Simulation summary

Q: What does RPA+ on HSE06's orbitals give for Ar migration by the interstitial mechanism in SiC (3C, charge 0) (remark: r2SCAN's value in the smaller cell, where this and the later corrections are taken, differs from the larger cell's by 0.23 eV; this method missed its lab check)?
A: The Em (3D) is 1.64 eV.

Q: What does r2SCAN give for migration of the Pd interstitial in monoclinic zirconia (q=0)?
A: The ΔEm for migration in the (1 0 0) plane is 2.36 eV and the upper limit of the migration energy for three-dimensional diffusion is 2.60 eV.

Q: What does RPA+ on HSE06's orbitals give for Ag migration by the interstitial mechanism in WSe2 (bulk 2H, charge +1) (remark: this method missed its lab check)?
A: The ΔEm for migration in the (0 0 1) plane is 0.57 eV.

Q: What does RPA+ on r²SCAN's orbitals give for vacancy-mediated N self-diffusion in wurtzite gallium nitride (q=+3) (remark: not checked against measurements)?
A: The migration energy for a nearest-neighbour jump of 3.18 Å is 2.92 eV.